When Mn3FeNi2 (P4/mmm) is calculated with PBEsol, the net magnetization is 1.95 μB/atom. We ran r²SCAN+rVV10 on AlCl4 (C2/m) and found that its mean Bader atomic volume of aluminum is 4.1 Å3 and its mean Bader atomic volume of chlorine is 28.9 Å3. When trigonal MgLaTlBr$_{6}$ (P$\bar{3}$1c) is calculated with r²SCAN+rVV10, the electron occupation of the 4p subshell per bromine atom is 5.5 and the occupied Br 4p band center relative to the valence band maximum is -1.79 eV. We ran r²SCAN shifted to the HSE06 gap + SOC on rhombohedral Pb$_{2}$PoI$_{2}$ (R$\bar{3}$m) and found that its calculated absorption onset relative to the band gap is 0.07 eV, its direct optical absorption onset E$_{onset}$ at 10 μm⁻¹ is 1.48 eV, its absorption coefficient at 589 nm from direct transitions is 46 per μm and its η$_{max}$ of an ideal 0.5 μm thick solar cell (direct transitions only) is 18.1 %.